DFT results

| Formula | Space group | Case | Functional | Result |
|---|---|---|---|---|
| orthorhombic V3SnC | Cmcm | - | r2SCAN | volume 13.7 Å³/atom |
| monoclinic Rb3UI2Cl6 | C2/m | - | r²SCAN+U | magnetisation 0.024 T |
| tetragonal La3AlO5 | P4/mmm | - | r2SCAN | least plasma energy over polarisations 1.14 eV; ratio of the second-greatest to the greatest of the three principal plasma energies 1; share of sunlight that a flat surface absorbs 57 %; transmittance of daylight through a film 10 nm thick 74 %; plasmonic quality −ε1/ε2 at 633 nm 0.51; reflectance at 633 nm 51 % |
| triclinic ZnIn3AsSe4 | P1 | p-type conduction | r²SCAN with spin–orbit coupling | highest power factor over relaxation time (300 K) 7.2 ×10¹⁰ W/(m K² s); highest power factor over relaxation time (600 K) 24 ×10¹⁰ W/(m K² s); highest power factor over relaxation time (900 K) 42 ×10¹⁰ W/(m K² s) |